Simulation summary

zavaritskite (BiOF) by hybrid DFT (HSE06) → net moment 0.00 μB/formula unit
GaRe2O6 in P-31m by DFT (r2SCAN) → net moment 0.00 μB/formula unit
tantalum telluride TaTe3 in #11 by r2SCAN+rVV10 → net moment 0.00 μB/formula unit
GaI2Br in #14 by r2SCAN+D4 → net moment 0.00 μB/formula unit
BaPd3Ga2 intermetallic in #191 by DFT (r2SCAN) → net moment 0.00 μB/formula unit
BiAlTeO6 in #149 by hybrid DFT (HSE06) → net moment 0.00 μB/formula unit
magnesium iron boride MgFe2B2 in #139 by DFT (LDA) → net moment 0.00 μB/formula unit
AgCoZnGa intermetallic in #216 by hybrid DFT (HSE06) (remark: another spin order may be lower) → net moment 1.77 μB/formula unit